Simulation summary

[r2SCAN+rVV10] spinel cadmium chromite (remark: in its own antiferromagnetic order): net magnetisation per formula unit = 0.00 μ_B
[AM05] C15 Mn₂Zr in Fd3̄m: net magnetic moment = 1.48 μB/formula unit
[r²SCAN] rhombohedral Bi₂Li₃MgPd₄ in R3m: total magnetic moment per formula unit = 0.00 μB
[r2SCAN+U] monoclinic C₂FeGaLi₂O₁₄Zn₆ in Pc: total magnetic moment = 0.00 μB per formula unit